When GaAl2Bi3 in Imm2 is calculated with optB88-vdW, the shear modulus (Hill average) is 21.00 GPa, the Young's modulus (Hill average) is 52.96 GPa, the Poisson's ratio (Hill average) is 0.261, the longitudinal speed of sound in a polycrystal is 3.241 km/s, the transverse speed of sound in a polycrystal is 1.843 km/s and the elastic Debye temperature is 189.0 K.